Formula, Symmetry, Theory, Result
Nb₂MnFeIr₂Al₂, #115, DFT (r2SCAN), unit-cell volume 113.5 Å³; number of formula units Z 1
Mg₄HgO₅, #87, hybrid DFT (HSE06), unit-cell volume 208.9 Å³; number of formula units Z 2
Al4NP3, Amm2, DFT (r2SCAN), unit-cell volume (16 atoms) 280.6 Å³
BaCu₂Al, #166, DFT (PBEsol), "unit-cell volume (hexagonal axes, 12 atoms) 266.9 Å³"
TaW₂AlC₂, #194, DFT (r2SCAN), unit-cell volume (12 atoms) 151.7 Å³
Er4GeTe3, Cmmm, DFT (r2SCAN), unit-cell volume 440.0 Å³; number of atoms in the cell 16; volume per atom 27.50 Å³
Cu₂HgTiS₄, #121, DFT (PBE), unit-cell volume (Z = 2) 332.7 Å³
Ga5InSb6, P3m1, PET-MAD-S 1.6 (machine-learned potential), unit-cell volume (12 atoms) 358.9 Å³; volume per atom 29.91 Å³
Ga2SbAs, I-42d, DFT (r2SCAN), unit-cell volume 410.1 Å³; number of formula units Z 4
Mg₂SnO₄, #36, DFT (PBEsol), unit-cell volume (Z = 4) 299.1 Å³
MgZnO₂, #38, DFT (PBE), unit-cell volume 237.8 Å³; number of formula units Z 6; volume per atom 9.908 Å³
Co₇Ge, #12, DFT (r2SCAN), unit-cell volume 180.0 Å³; number of formula units Z 2